Computed values

orthorhombic WMo3S8 (space group Pmm2) by PBE+D3(BJ) → conventional cell volume (12 atoms) 207.7 Å³
hexagonal NbFe3B2 (space group P6/mmm) by GGA-PBE → volume of the conventional unit cell 60.90 Å³, number of formula units Z 1
hexagonal V2Mo3C5 (space group P6_3/mmc) by GGA-PBE → volume of the conventional unit cell 196.0 Å³, number of atoms in the cell 20, volume per atom 9.800 Å³
orthorhombic cadmium orthogermanate (space group Pnma) by r²SCAN → unit-cell volume 457.5 Å³, number of atoms in the cell 28, volume per atom 16.34 Å³